Simulation summary

Compound & Symmetry & System & Method & Remark & Result \\
\hline
BiSn4S7 & Cm & - & r²SCAN+rVV10 & - & DOS at E$_{F}$ with SOC 0.32 per eV per atom \\
Pa$_{2}$NaK$_{3}$Te$_{6}$ & C2/m, #12 & - & HSE06 & - & theoretical lowest direct bandgap 2.50 eV \\
C$_{13}$H$_{19}$F$_{2}$NO$_{5}$ & P$\bar{1}$, #2 & - & r²SCAN+rVV10 & - & m$_{e}$* at 4° from the ab-plane normal 1.8 m_0; conduction-band effective mass at 3° from the a axis 12 m_0 \\
film of bcc Cs (100) on monoclinic CuAl (001), fit 2 & - & - & r²SCAN+rVV10 & - & work of interfacial separation 1.11 J/m²; shortest interfacial contact distance 3.31 Å; contact potential difference V$_{CPD}$ -2.42 eV \\
AlGaCuHf & Pmmm, #47 & - & r2SCAN & - & electron occupation of the 4p subshell per gallium atom 2.4; mean energy of the filled gallium 4p states measured from the Fermi level -3.44 eV; electron occupation of the 3p subshell per aluminum atom 2.2; mean energy of the filled aluminum 3p states measured from the Fermi level -3.65 eV \\
pyrochlore Ti$_{2}$Lu$_{2}$O$_{7}$ & - & +1% biaxial strain in the (001) plane & PBEsol & without LO-TO splitting & maximum zone-center phonon frequency (no LO-TO splitting) 779 cm⁻¹ \\
CuBi$_{2}$S$_{4}$ & Pnma, #62 & - & r²SCAN+rVV10 & - & average net Bader charge per Bi atom 1.39 e; average net Bader charge per Cu atom 0.59 e; average net Bader charge per S atom -0.84 e \\
Sc$_{3}$SeS$_{2}$ & P6$_{3}$mc, #186 & - & r2SCAN & - & mean atomic volume 18.7 Å3/atom \\
Zn$_{4}$CoHf$_{5}$ & P4/mmm, #123 & - & PET-OMat-S (machine-learned potential) & - & C$_{44}$ 33.97 GPa; Poisson's ratio (Hill) 0.373; longitudinal sound velocity v$_{l}$ (polycrystalline) 3.793 km/s; transverse elastic wave velocity in the polycrystal 1.706 km/s; elastic Debye temperature θ$_{D}$ 220.6 K \\
Zr$_{2}$ZnAg$_{2}$F$_{14}$ & C2/m, #12 & (100) face, terminated by F (out of AgF$_{3}$), with AgF$_{2}$ (out of AgF$_{3}$) and Zr beneath, from the bulk band edges & r2SCAN & - & surface electron affinity (EA) 7.33 eV \\
film of hexagonal Cr$_{2}$AlC (0001) on stannite-type Cu$_{2}$CdSnTe$_{4}$ (101) & - & - & r²SCAN+rVV10 & - & shortest interfacial contact distance 2.54 Å; interface dipole -0.552 eV \\
Al$_{2}$CoMn & P4/mmm, #123 & - & r2SCAN & - & unscreened intraband plasma energy 4.74 eV; smallest principal Drude plasma energy ħω_p 4.11 eV; ħω of the lowest plasmon 4.00 eV; transparency window width above the plasmon energy 0.00 eV; percentage of solar radiation absorbed by an opaque slab 46 %; VLT (10 nm film) 32 % \\
Na3AuC4N4 & R3c & - & HSE06 & - & theoretical electronic band gap 5.58 eV \\
Y$_{4}$ON$_{3}$ & Pm$\bar{3}$m, #221 & - & r2SCAN & - & electric field gradient (EFG) V$_{zz}$ at oxygen nuclei 0.00 ×10²¹ V/m²; electric field gradient (EFG) V$_{zz}$ at nitrogen nuclei -0.63 ×10²¹ V/m²; η of the EFG at N 0.00; unsigned quadrupole coupling constant (QCC) of N 0.312 MHz; highest pure quadrupole resonance frequency of nitrogen 0.234 MHz \\
Ac3Ag3As4 & I-43d & - & r2SCAN & - & theoretical lowest direct bandgap 0.96 eV \\
BiBa$_{2}$Sb$_{2}$ & Immm, #71 & - & r2SCAN & - & average DOS within approximately ±0.2 eV of the Fermi level 0.401 states/eV per atom \\
Sc2TiO5 & Cmc21 & - & DD-r²SCANH & - & theoretical electronic band gap 5.85 eV \\
La2SiO5 & C2/c & N on O's site, site 8f at 0.2 0.44 0.43 & r²SCAN with HSE06 band edges & - & (+1/0) CTL above the VBM 1.16 eV; (+1/0) CTL below the CBM 4.41 eV; (0/-1) CTL above the VBM 2.18 eV; (0/-1) CTL below the CBM 3.38 eV \\
TiPr$_{3}$Sb$_{5}$ & P6$_{3}$/mcm, #193 & - & r2SCAN & 4f moments left out & magnetic moment per atom 0.00 μB/atom \\
Pm-3m ZrRu(100) on Fm-3m Tl2PtCl6(100) & - & - & r²SCAN+rVV10 & - & shortest interfacial contact distance 2.38 Å; interface dipole -0.93 eV \\
Sc$_{2}$Sr$_{3}$O$_{5}$Te & P4/mmm, #123 & - & r2SCAN & has imaginary modes & lowest phonon frequency ω$_{min}$ (imaginary shown as negative) -69 cm⁻¹; highest phonon frequency ω$_{max}$ 820 cm⁻¹; highest long-wavelength LO phonon frequency ω$_{LO}$ 819 cm⁻¹ \\
Nb$_{2}$AmFrO$_{7}$ & Pmc2$_{1}$, #26 & - & r2SCAN & - & absolute value of the spin moment μ$_{S}$ at the Am site (SOC included) 5.22 μB; net spin moment with SOC 5.83 μB per formula unit \\
NaYZn(SO4)3 & R3c & - & PBEsol, at the ground state's structure & - & predicted Ce³⁺ 5d level position below the host CBM 0.42 eV \\
Rh$_{6}$RuTi & P4/mmm, #123 & - & r2SCAN & - & magnetic moment per atom 0.20 μB/atom \\
Zn$_{2}$Cu$_{15}$Ba$_{2}$ & R$\bar{3}$m, #166 & - & r2SCAN & - & partial DOS of Ba 5d states at E$_{F}$ per eV and Ba atom 0.60; partial DOS of Cu 3d states at E$_{F}$ per eV and Cu atom 0.086; partial DOS of Zn 3d states at E$_{F}$ per eV and Zn atom 0.006 \\
UCrLi$_{2}$Se$_{4}$ & P2/m, #10 & - & r2SCAN & - & DOS at E$_{F}$ with SOC 0.29 per eV per atom \\
MgCu$_{2}$Tl$_{3}$F$_{9}$ & Pmm2, #25 & - & r²SCAN+U & - & formation energy relative to the convex hull 33 meV atom⁻¹; density ρ 7.52 g/cm^3; SOC-corrected formation energy -2.246 eV per atom \\
CrPO$_{4}$F & P$\bar{1}$, #2 & - & r²SCAN+U shifted to the HSE06 gap & - & theoretical absorption edge offset above E$_{g}$ 0.00 eV; direct optical absorption onset E$_{onset}$ at 10 μm⁻¹ 1.68 eV; α at 589 nm (direct transitions only) 23 per μm; ideal PCE at 0.5 μm absorber thickness (direct transitions only) 31.6 % \\
PbZrO3 & Pbam & electrons & r²SCAN + spin-orbit coupling & - & maximum S²σ/τ at room temperature 4.8 ×10¹⁰ W/(m K² s); maximum S²σ/τ at 600 K 13 ×10¹⁰ W/(m K² s); maximum S²σ/τ at 900 K 22 ×10¹⁰ W/(m K² s) \\
half-Heusler PtLuSb & F$\bar{4}$3m, #216 & - & r2SCAN & - & formation energy relative to the convex hull 0.0 meV atom⁻¹; cohesive energy E$_{c}$ 5.50 eV per atom; density ρ 11.93 g/cm^3; SOC-corrected formation energy -1.298 eV per atom \\
CoMg$_{2}$ & I4/mcm, #140 & - & r2SCAN & - & 450 nm reflectance 54 %; 550 nm reflectance 55 %; 633 nm reflectance 52 %; 650 nm reflectance 51 % \\
orthorhombic CuGeO$_{3}$ & - & - & GW (G0W0 from r²SCAN) & - & spectral weight of the quasiparticle peak at the VBM 0.71; Z factor at the conduction band edge 0.67 \\